Calculated properties

Task: estimate the r2SCAN meta-GGA result for Hg₂Zn₂S₃Te in #99.
Answer: cell volume V 176.8 Å³ and number of formula units Z 1

Task: estimate the r²SCAN+U result for FeThI₅Br in #9.
Answer: cell volume V 1365 Å³, number of formula units Z 4 and volume per atom 42.66 Å³

Q: What does DFT (PBEsol) give for L10 PtZn?
A: The cell volume V is 27.90 Å³ and the number of atoms in the cell is 2.

Task: estimate the MACE-MPA-0 (machine-learned potential) result for ZnTe in #216.
Answer: cell volume V (Z = 4) 238.9 Å³ and volume per atom 29.87 Å³

Task: estimate the SevenNet-l3i5 (machine-learned potential) result for Ta₂O₅ in #8.
Answer: cell volume V (Z = 6) 555.2 Å³

Q: What does PET-OMat-S+D3(BJ) (machine-learned potential) give for AuHSe in Aem2?
A: The cell volume V is 234.8 Å³ and the number of atoms in the cell is 12.

Q: What does DFT (PBEsol) give for Sr3CaS4 in Cmmm?
A: The cell volume V is 408.3 Å³ and the number of formula units Z is 2.

Task: estimate the optB88-vdW result for AuRhS2 in R-3m.
Answer: cell volume V (hexagonal axes, 12 atoms) 233.6 Å³

Q: What does r2SCAN meta-GGA give for Ag₅ZnGa₂ in #55?
A: The cell volume V (Z = 2) is 264.8 Å³ and the volume per atom is 16.55 Å³.

Q: What does DFT (PBEsol) give for Ti8C2N in C2/m?
A: The cell volume V is 297.5 Å³ and the number of atoms in the cell is 22.

Q: What does r2SCAN meta-GGA give for Ag₂CdO₄ in #141?
A: The cell volume V (28 atoms) is 402.9 Å³ and the volume per atom is 14.39 Å³.

Q: What does r²SCAN+rVV10 give for CoScO₃ in #161?
A: The cell volume V (hexagonal axes, Z = 6) is 290.4 Å³ and the volume per atom is 9.680 Å³.